First-principles data

1. Bi2TiAlO6 in Amm2: MACE-MPA-0 (machine-learned potential) unit cell volume 251.8 Å³, number of atoms in the cell 20, volume per atom 12.59 Å³
2. L1₁-ordered PtCu: LAK unit cell volume (hexagonal axes) 85.65 Å³, number of formula units Z 3
3. MgAg2SbS4 in I-42m: HSE unit cell volume 395.7 Å³, number of atoms in the cell 16, volume per atom 24.73 Å³
4. TiSiGe in Fdd2: GGA-PBEsol unit cell volume (24 atoms) 351.3 Å³